Calculated properties

We ran r2SCAN meta-GGA on orthorhombic FrPdH (Cmcm) and found that its unit-cell volume is 331.6 Å³ and its number of atoms in the cell is 12.
We ran DFT-LDA on orthorhombic ordered Sn0.5Si0.5O2 (Cmmm) and found that its unit-cell volume (12 atoms) is 117.0 Å³.
We ran r2SCAN meta-GGA on tetragonal BaBeAsH (P4/nmm) and found that its volume of the unit cell (8 atoms) is 154.6 Å³.
When hexagonal molybdenum mononitride (P-6m2) is calculated with DFT (PBEsol), the unit-cell volume is 58.80 Å³, the number of formula units Z is 3 and the volume per atom is 9.800 Å³.
We ran r2SCAN meta-GGA on VNi2Si (P21/m) and found that its volume of the conventional unit cell is 91.57 Å³ and its number of formula units Z is 2.
When cubic PdAsS (P213) is calculated with r2SCAN meta-GGA, the volume of the conventional unit cell is 215.0 Å³ and the number of atoms in the cell is 12.
When tetragonal LaRhC2 (P41) is calculated with r2SCAN meta-GGA, the unit cell volume (Z = 4) is 242.9 Å³ and the volume per atom is 15.18 Å³.
We ran HSE06+D3 on monoclinic ordered Al0.25Ga0.75Te0.75S0.25 (Cm) and found that its cell volume (16 atoms) is 454.3 Å³.